{"compound": "Ba₂CuOsO₆(112) surface", "space_group": "I4/mmm, #139", "method": "DFT (r2SCAN)", "E_vac − EF [eV]": 4.5}
{"compound": "LiRh₅In₆(011) surface", "space_group": "Pmmn, #59", "method": "r2SCAN+rVV10", "E_vac − EF [eV]": 3.9}
{"compound": "Zr₆N₇(32̄1̄2) surface", "space_group": "R3̄, #148", "method": "DFT (r2SCAN)", "E_vac − EF [eV]": 2.4}
{"compound": "MgB", "space_group": "R-3m", "system": "(10-11) surface, ending in Mg over Mg", "method": "DFT (r2SCAN)", "E_vac − EF [eV]": 3.3}
{"compound": "MgV₄GaC₂(112̄0) surface", "space_group": "P6̄m2, #187", "system": "t_film = 5.8 Å", "method": "HSEsol", "E_vac − EF [eV]": 3.6}
{"compound": "body-centered cubic Ba(211) surface", "system": "Ba-terminated, with Ba beneath", "method": "DFT (r2SCAN)", "E_vac − EF [eV]": 2.3, "lab value": "Ba (bcc, Im-3m): work function 2.52 eV"}
{"compound": "Sc₃Cu₂Ga(011̄2) surface", "space_group": "P3̄m1, #164", "method": "DFT (r2SCAN)", "E_vac − EF [eV]": 3.3}
{"compound": "Mg₂PtGe(112̄0) surface", "space_group": "P6₃/mmc, #194", "method": "DFT (r2SCAN)", "E_vac − EF [eV]": 4.2}
{"compound": "Ru2ZnAl3", "space_group": "P4/mmm", "system": "(101) surface, 11.7 Å film", "method": "DFT (r2SCAN)", "E_vac − EF [eV]": 3.9}
{"compound": "MoAl₁₂(110) surface", "space_group": "Im3̄, #204", "system": "terminated by half a plane of Al, with 2 Al and 2 Al beneath", "method": "DFT (r2SCAN)", "E_vac − EF [eV]": 4.0}
{"compound": "La₂Rh₂Au(110) surface", "space_group": "Cmmm, #65", "system": "t_film = 11.4 Å", "method": "WC", "E_vac − EF [eV]": 2.1}
{"compound": "Ca₃Ni₂Sn₇(100) surface", "space_group": "Cmmm, #65", "system": "spin-paired calculation", "method": "r2SCAN+rVV10", "E_vac − EF [eV]": 4.0}
{"compound": "LaGe", "space_group": "Cmcm", "system": "(100) surface, ending in LaGe over LaGe", "method": "DFT (r2SCAN)", "E_vac − EF [eV]": 3.4}
{"compound": "Nb₄Al(113) surface", "space_group": "Fmmm, #69", "method": "DFT (r2SCAN)", "E_vac − EF [eV]": 4.1}
{"compound": "antiperovskite Co₃GaN(310) surface", "method": "DFT (r2SCAN)", "E_vac − EF [eV]": 4.5}
{"compound": "La₇Pd₃(101̄0) surface", "space_group": "P6₃mc, #186", "method": "DFT (r2SCAN)", "E_vac − EF [eV]": 2.6}
{"compound": "HfTi5In6", "space_group": "Immm", "system": "(001) surface, 19.0 Å film", "method": "MVS", "E_vac − EF [eV]": 4.2}
{"compound": "Ti4Ni2O", "space_group": "Fd-3m", "system": "(100) surface, ending in Ti2O2 over 2 Ni", "method": "DFT (r2SCAN)", "E_vac − EF [eV]": 3.4}
{"compound": "Mn3Ga", "space_group": "P63/mmc", "system": "(10-10) surface, 8.8 Å film", "method": "DFT (r2SCAN)", "remark": "not the ground state; doubtful", "E_vac − EF [eV]": 4.6}
{"compound": "Eu2Ge", "space_group": "Pnma", "system": "(101) surface, ending in Ge over Eu", "method": "DFT (r2SCAN)", "E_vac − EF [eV]": 2.9}
{"compound": "CuAl₂O₄ spinel(111) surface", "system": "terminated by half a plane of O, with Cu beneath", "method": "DFT (r2SCAN)", "E_vac − EF [eV]": 7.0}
{"compound": "Hf₃Cu₄Si₂(101̄0) surface", "space_group": "P6̄2m, #189", "system": "t_film = 5.4 Å", "method": "DFT (PBEsol)", "E_vac − EF [eV]": 3.6}
{"compound": "ScZrS(100) surface", "space_group": "P4/nmm, #129", "system": "t_film = 5.4 Å", "method": "r2SCAN+SOC", "E_vac − EF [eV]": 3.3}
{"compound": "1T-SiTe2", "space_group": "P-3m1", "system": "(0001) surface", "method": "r2SCAN+D4", "E_vac − EF [eV]": 5.0}